Calculated properties

PET-MAD-S 1.6 (machine-learned potential) gives monoclinic GaAlN$_2$ (C2/m) a unit cell volume of 140.6 Å³ and a number of atoms in the cell of 16.